Simulation summary

At the r²SCAN+rVV10, harmonic level, NiFeZr₈Ru₇Te₈ (space group F-43m, #216) shows a lowest optical phonon at Γ (negative if imaginary) by r2SCAN of -102 cm⁻¹, a highest phonon at Γ without the LO shift by r2SCAN of 236 cm⁻¹, a lowest phonon among the waves that double the cell (negative if imaginary) by r2SCAN of -102 cm⁻¹, a most imaginary phonon (negative, or 0 if there is none) by r2SCAN of -102 cm⁻¹ and a top of the phonon spectrum by r2SCAN of 270 cm⁻¹.